Simulation summary

| crystal | space group | theory | result |
|---|---|---|---|
| hexagonal lanthana | P-3m1 | GGA-PBE | unit cell volume (Z = 1) 84.24 Å³ |
| Ca2ZnN2 | I4/mmm | GGA-PBEsol | cell volume (Z = 2) 156.9 Å³ |
| Nb₃Zr₃GeSi₂ | P-62m | PET-MAD-S 1.6 (machine-learned potential) | conventional cell volume 164.8 Å³; number of atoms in the cell 9; volume per atom 18.31 Å³ |
| BaSrO₂ | P4/mmm | MACE-MPA-0+D3(BJ) (machine-learned potential) | unit cell volume 77.34 Å³; number of formula units Z 1; volume per atom 19.33 Å³ |
| NiCr₂Mn₂Ge₄ | Cmce | GGA-PBE | unit cell volume (36 atoms) 515.9 Å³ |
| LaRh₂Ge₂ | I4/mmm | GGA-PBEsol | volume of the conventional unit cell 182.0 Å³; number of atoms in the cell 10; volume per atom 18.20 Å³ |
| LiNi2Si | Fm-3m | SevenNet-0 (machine-learned potential) | conventional cell volume (Z = 4) 169.6 Å³ |
| Pd₄Pt₅Ag₂ | C2/m | r²SCAN | unit cell volume 344.7 Å³; number of formula units Z 2; volume per atom 15.67 Å³ |